Measured properties

## CaZn(CO3)2 (minrecordite, R-3, hexagonal axes, 30 atoms per cell)
Lab-measured results
cell volume V: 322.3 Å³, or 10.74 Å³ per atom

## BiFeO3 (rhombohedral, R3c, hexagonal axes, Z = 6, ceramic, X-ray diffraction)
Lab-measured results
cell volume V: 370.6 Å³, or 12.35 Å³ per atom